DFT results

According to r2SCAN+rVV10, C2/m AlWO4(20-1) on F-43m CdS(110) has a work of separation per unit area of 0.361 J/m^2, a shortest film–substrate distance of 2.38 Å and an interface dipole potential of -0.372 eV.